First-principles data

Within r2SCAN+U+rVV10, CoSn2O6 (space group P21) is found to have a cell volume of 836.6 Å³ and a number of atoms in the cell of 72.
Within DFT-PBEsol, BiFrCl6 (space group No. 148) is found to have a cell volume (hexagonal axes, 24 atoms) of 755.8 Å³.
Within r2SCAN+rVV10, Cr2InAs3 (space group Cmc21) is found to have a unit cell volume (Z = 4) of 448.8 Å³.
TaC (space group P63/mmc) was studied in DFT-PBEsol, where its cell volume V equals 51.56 Å³ and its number of formula units Z equals 2.
Within WC, MgZrO3 (space group R-3) is found to have a cell volume V (hexagonal axes, 30 atoms) of 349.5 Å³ and a volume per atom of 11.65 Å³.
Ga2In4Sb3As3 (space group No. 156) was studied in vdW-DF3-opt2, where its unit cell volume equals 362.6 Å³ and its number of atoms in the cell equals 12.
WSSe (space group No. 187) was studied in PET-OMat-S+D3(BJ) (machine-learned potential), where its volume of the conventional unit cell (Z = 4) equals 225.6 Å³.
Within r2SCAN+D3(BJ), inverse perovskite SnCa3O is found to have a unit cell volume of 110.4 Å³ and a number of formula units Z of 1.
Within DFT-r2SCAN, AlAu (space group No. 62) is found to have a unit cell volume of 138.1 Å³ and a number of formula units Z of 4.
GaBi3O6 (space group No. 146) was studied in SevenNet-0 (machine-learned potential), where its conventional cell volume (hexagonal axes, Z = 3) equals 448.3 Å³ and its volume per atom equals 14.94 Å³.
Within DFT-PBEsol, W3NbC2N2 (space group No. 25) is found to have a unit cell volume (8 atoms) of 82.79 Å³.
Within DFT-r2SCAN, Zn7Ni (space group No. 225) is found to have a unit-cell volume (32 atoms) of 424.3 Å³.
Within DFT (LDA), B2 AlNi is found to have a unit cell volume (Z = 1) of 22.74 Å³.
Within DFT-r2SCAN, CsF2 (space group No. 139) is found to have a unit-cell volume of 127.3 Å³ and a number of formula units Z of 2.
Within DFT-r2SCAN, Cs2O2F6 (space group No. 1) is found to have a unit cell volume (10 atoms) of 201.9 Å³.
Within r2SCAN+rVV10, BiLiS2 (space group No. 12) is found to have a unit cell volume of 511.9 Å³ and a number of formula units Z of 6.